Computed values

Task: estimate the PBE+U result for orthorhombic GdCrB3C [Pbam].
Answer: total spin moment 0.00 μB/formula unit

Task: estimate the PBE result for cubic TiRe2Si [Fm-3m].
Answer: total spin moment 0.00 μB/formula unit

Q: What does r2SCAN give for cubic VMnRuZn [F-43m]?
A: The total spin moment is 2.11 μB/formula unit.

Task: estimate the BEEF-vdW result for FeRh3Al2 [P4/mmm].
Answer: total spin moment 4.04 μB/formula unit

Q: What does r2SCAN give for orthorhombic KCu5S3 [Cmcm]?
A: The total spin moment is 0.00 μB/formula unit.

Task: estimate the r2SCAN+U result for CrRh3O6 [R3].
Answer: total spin moment 3.0 μB/formula unit

Q: What does PBE give for La2O2(TeO3) [Cc]?
A: The total spin moment is 0.00 μB/formula unit.

Task: estimate the r2SCAN result for orthorhombic VWO5 [Amm2] (remark: another spin order may be lower).
Answer: total spin moment 0.90 μB/formula unit